DFT results

## F6LiMnNa2 [#14]
r2SCAN+U results
E_form: -2.98 eV/atom

## NbRh7 [#225]
GFN1-xTB (tight binding) results
shear modulus (VRH average): 120.8 GPa
aggregate Young's modulus Y (VRH): 303.9 GPa
single-crystal elastic constant C11: 339.3 GPa
single-crystal elastic constant C12: 143.5 GPa
single-crystal elastic constant C44: 139.1 GPa
VRH Poisson's ratio: 0.257

## BrCl3Sn2 [#12]
r2SCAN+rVV10 results
E_form: -1.07 eV/atom

## (010)-oriented In3Ir surface [#62], top layer In, then IrIn
r2SCAN meta-GGA results
WF: 4.00 eV

## AuBiGd2O6 [#2]
r2SCAN meta-GGA results
effective electron mass at 19° to the [01−1] direction: 0.58 m_0
effective electron mass at 15° to the [1−1−1] direction: 0.91 m_0
effective electron mass at 29° to the [101] direction: 1.5 m_0

## Br3La4S2 [#164]
r2SCAN+rVV10 results
density of states at the Fermi energy: 0.52 per eV per atom

## CrIrO4 [#109]
r2SCAN+U results
nearest-neighbour Cr–O distance: 1.93 angstrom
nearest-neighbour Ir–O distance: 1.93 angstrom

## (001)-oriented C2HfN4 surface [#60]
r2SCAN meta-GGA results
surface ionisation energy: 6.31 eV

## AlCu2ScSe4 [#39]
r2SCAN meta-GGA results
volume: 22.9 Å3/atom

## PtV7 [#229]
DFT (PBEsol) results
electronic density of states near the Fermi level (within about 0.4 eV): 1.125 states/eV per atom

## PtSbTm [#216], evaluated at temperature T = 600 K
r2SCAN meta-GGA results
frequency below which phonons contribute 50% of κL in 100 nm grains: 66 1/cm
frequency below which phonons contribute 90% of κL in 100 nm grains: 131 1/cm

## FINa [#139]
PET-MAD-S 1.6 (machine-learned potential) results
min. optical phonon freq. at Γ (imag. as negative): -106.2 1/cm